Calculations on elpasolite Cs2NaYF6 in Fm-3m with PBEsol yield a unit-cell volume of 730.5 Å³ and a number of formula units Z of 4.
Calculations on Al2Ga4Te3S3 in Cm with SCAN+rVV10 yield a unit cell volume (Z = 2) of 614.0 Å³.